Computed values

Q: What does DFT-PBEsol give for Si5C (Imm2) (at 1.5 GPa)?
A: The longest distance from Si to its first shell of neighbours is 2.334 Å and the change in volume is -1.269 %.

Task: estimate the r2SCAN+rVV10 result for monoclinic Mn$_{2}$TeS$_{6}$ (C2/m).
Answer: net moment 0.0 μB per atom

Q: What does r2SCAN+D3 give for BaEr2CuO5 (Pnma)?
A: The energy of formation is -3.1 eV per atom.

Q: What does DFT (r2SCAN) give for amorphous Hf44Al29Si17Zr10 oxynitride with 19% N (remark: a learned potential made the glass)?
A: The static dielectric constant is 13.189.

Task: estimate the MACE-MPA-0 (machine-learned potential) result for monoclinic Mg$_{2}$ZrS$_{3}$O (Cm).
Answer: volume 21 Å³ per atom

Q: What does r2SCAN+U give for orthorhombic ZnNiRuO$_{4}$ (Imma)?
A: The bulk modulus is 182 GPa.

Q: What does hybrid DFT (HSE06) give for tetragonal Ra$_{3}$Ga$_{2}$O$_{5}$F$_{2}$ (I4/mmm)?
A: The calculated band gap is 2.7 eV.

Q: What does DFT (r2SCAN) give for cubic Ba$_{2}$ZnSeO$_{6}$ (Fm-3m) (uniaxial [001] strain of +2.4%) (remark: doubtful)?
A: The shortest distance from O to its first shell of neighbours is 1.830 Å.

Task: estimate the DFT (r2SCAN) result for monoclinic Mg$_{2}$Cd$_{3}$TeS$_{4}$ (Cm).
Answer: energy of formation -1.1 eV per atom

Q: What does r2SCAN+rVV10 give for monoclinic Au$_{2}$RuO$_{5}$ (P2$_{1}$/c)?
A: The energy of formation is -0.5 eV per atom.

Q: What does DFT (r2SCAN) give for LaPdZn3 (Cmcm)?
A: The states at the Fermi level per eV per atom of its element (La 5d) is 0.49, the states at the Fermi level per eV per atom of its element (La 4f) is 0.067, the states at the Fermi level per eV per atom of its element (Pd 4d) is 0.077 and the states at the Fermi level per eV per atom of its element (Zn 3d) is 0.005.

Q: What does DFT (r2SCAN) give for CuSbOSe (Aem2)?
A: The mean Bader basin volume (Cu) is 13.8 Å³, the mean Bader basin volume (Sb) is 19.3 Å³, the mean Bader basin volume (O) is 13.3 Å³ and the mean Bader basin volume (Se) is 25.4 Å³.

Q: What does r2SCAN+rVV10 give for C12H22CdN4O14 (P-1)?
A: The distance to the next valence band is 0.09 eV.

Q: What does DFT (r2SCAN) give for Sr3Pd4Sn2 (C2/m)?
A: The shear modulus is 22.9 GPa, the Young's modulus is 61.3 GPa, the Poisson ratio is 0.34, the density is 6.82 g/cm³, the hydrostatic bulk modulus is 60.3 GPa and the universal anisotropy index is 0.69.

Task: estimate the r2SCAN with HSE06's shift result for a-TiO$_{2}$-ZrO$_{2}$-Nb$_{2}$O$_{5}$-La$_{2}$O$_{3}$ (molar ratio 58.3:27.4:11.4:2.9) (remark: a learned potential made the glass).
Answer: calculated Tauc gap 4.138 eV and refractive index at 633 nm 2.310

Q: What does DFT (LDA) give for trigonal Co$_{2}$Al$_{2}$Si (P-3m1) (compare: elements)?
A: The volume in LDA is 12.30 Å³ per atom and the formation energy in LDA is -0.640 eV per atom.